Simulation summary

DFT-r2SCAN predicts that RuEuGe (P4/nmm, tetragonal) has a mean Bader charge (Eu) of 1.20 e, a mean Bader charge (Ru) of -0.64 e and a mean Bader charge (Ge) of -0.55 e. r²SCAN+rVV10 predicts that TaSe₂I₂ (C2/m, monoclinic) has a mean Bader charge (Ta) of 1.60 e, a mean Bader charge (Se) of -0.34 e and a mean Bader charge (I) of -0.46 e. DFT-r2SCAN predicts that RhCoYGe₂ (I-4m2, tetragonal) has a mean Bader charge (Y) of 1.77 e, a mean Bader charge (Co) of -0.16 e, a mean Bader charge (Rh) of -0.89 e and a mean Bader charge (Ge) of -0.36 e. DFT-r2SCAN predicts that Ni₄ZrMg (F-43m, cubic) has a mean Bader charge (Mg) of 1.56 e, a mean Bader charge (Zr) of 1.48 e and a mean Bader charge (Ni) of -0.76 e.